Ag2TeO4 (C2/m), at 300 K
functional: DFT (r2SCAN)
median free path (heat carriers): 7.1 nm
median speed (heat carriers): 2.7 km/s
median lifetime (heat carriers): 2.5 ps

PSeCl (C2/m)
functional: r2SCAN + spin-orbit coupling
valence spin splitting: 0.00 meV
valence spin splitting coefficient α: 0.00 eV Å
conduction spin splitting: 0.00 meV
conduction spin splitting coefficient α: 0.00 eV Å

MgZrCu3 (No. 63)
functional: DFT (r2SCAN)
mean Bader charge (Mg): 1.48 e
mean Bader charge (Zr): 1.35 e
mean Bader charge (Cu): -0.94 e

Y3PtAl5 (No. 189)
functional: DFT (r2SCAN)
remark: metallic, and in good metals electrons carry most of the heat
bulk over shear modulus: 1.36
longitudinal sound speed: 5.84 km/s
transverse sound speed: 3.55 km/s
mean sound speed: 3.92 km/s
Debye temperature: 426 K
minimum lattice thermal conductivity: 0.96 W/(m K)